{"formula": "HfZrCo", "sg": "Fmmm", "xc": "DFT-r2SCAN", "nearest neighbours (Hf–Co) [Å]": 2.69, "nearest neighbours (Zr–Co) [Å]": 2.71}